First-principles data

1. magnesium cobalt iridium boride Mg$_2$CoIr$_5$B$_2$ [P4/mbm]: r2SCAN meta-GGA mean Bader charge (Mg) 1.66 e, mean Bader charge (Co) 0.49 e, mean Bader charge (Ir) -0.83 e, mean Bader charge (B) 0.16 e
2. V2Ni5Ru [Pbam]: r2SCAN meta-GGA mean Bader charge (V) 1.16 e, mean Bader charge (Ni) -0.35 e, mean Bader charge (Ru) -0.60 e
3. Sc-Mg-Zr compound Sc$_2$Mg$_3$Zr [P4/mmm]: r2SCAN meta-GGA mean Bader charge (Sc) 0.95 e, mean Bader charge (Mg) 0.15 e, mean Bader charge (Zr) -2.34 e
4. Pd-Zn-Al compound PdZnAl [I4mm]: r2SCAN meta-GGA mean Bader charge (Pd) -1.47 e, mean Bader charge (Zn) -0.10 e, mean Bader charge (Al) 1.57 e